Calculated properties

| Compound | Symmetry | Functional | Result |
|---|---|---|---|
| Cs3RbPb2Si2 | I-4c2 | r2SCAN | volume of the unit cell (64 atoms) 2743 Å³ |
| cubic cobalt beryllium phosphide (CoBeP) | No. 216 | r2SCAN | volume of the unit cell 132.6 Å³; number of formula units Z 4 |